First-principles data

According to r²SCAN, C5Ni3Y4 (space group C2/m) has a heat of formation of -0.42 eV atom⁻¹. According to r2SCAN+rVV10, Cl6K4Sn (space group R-3c) has a heat of formation of -1.99 eV atom⁻¹. According to PET-OMAD-S (machine-learned potential), BiLa6Se5 (space group C2/m) has a heat of formation of -1.72 eV atom⁻¹. At the r²SCAN level, LiLuPdSi (space group F-43m) shows a heat of formation of -0.72 eV atom⁻¹. At the r²SCAN level, devitrite (Ca3Na2O16Si6) shows a heat of formation of -3.06 eV atom⁻¹. Experiment gives Ca3Na2O16Si6 (P-1) a formation enthalpy of -8363.8 kJ/mol (298 K). At the r2SCAN+D3(BJ)-ATM level, Br6InNaSr2 (space group R3) shows a heat of formation of -2.09 eV atom⁻¹. At the r2SCAN+rVV10, corrected for spin-orbit coupling level, LaOs2 (space group P63/mmc) shows a heat of formation of -0.07 eV atom⁻¹. According to r2SCAN+D3(BJ), Hf2MoPt (space group Fm-3m) has a heat of formation of -0.68 eV atom⁻¹. At the LDA level, BLaNRu (space group P4/nmm) shows a heat of formation of -1.08 eV atom⁻¹. According to PET-OMat-S (machine-learned potential), ordered Ta3.5Nb0.5N3 (space group C2/m) has a heat of formation of -0.95 eV atom⁻¹. According to AM05, Au2BiIn2Sb (space group R3m) (remark: doubtful: it includes the strain energy of another functional's geometry) has a heat of formation of -0.09 eV atom⁻¹. At the r2SCAN+D3(BJ) level, In3GaTeSe3 (space group Pm) (Pm order with 28% unlike pairs) (remark: doubtful: it includes the strain energy of another functional's geometry) shows a heat of formation of -0.57 eV atom⁻¹. According to r2SCAN+rVV10, BiNaSn2Te4 (space group P4/mmm) has a heat of formation of -0.42 eV atom⁻¹. According to r²SCAN, Hf2MoSi2 (space group C2/m) (remark: doubtful: it includes the strain energy of another functional's geometry) has a heat of formation of -0.66 eV atom⁻¹. At the r²SCAN level, B4C2Ti3 (space group R-3m) shows a heat of formation of -0.69 eV atom⁻¹. According to PET-MAD-S 1.6+D3(BJ) (machine-learned potential), Ca2H6Ru (space group Fm-3m) has a heat of formation of -0.71 eV atom⁻¹.